DFT results

PBE+U predicts that iron vanadium aluminum oxide (FeVAlO4) (Imma) has a net magnetic moment of 2.00 μB per formula unit.